Simulation summary

NbTa in Pm-3m, no. 221 was studied in r²SCAN, where its compression modulus equals 189 GPa.
AgCuMnTe2 in Cc was studied in a study of an altermagnet's splitting in HSE06 (with r²SCAN's k-mesh correction) (remark: from a coarse k-mesh), where its mean altermagnetic spin-splitting energy calculated with the HSE06 hybrid functional equals 0.065 eV.
Within r²SCAN+D4, Au₃TeI in R3m, no. 160 is found to have a heat of formation of 0.11 eV per atom.
Within r²SCAN, Al₄Ga₂Pt₃ in P-3m1, no. 164 is found to have a heat of formation of -0.86 eV per atom.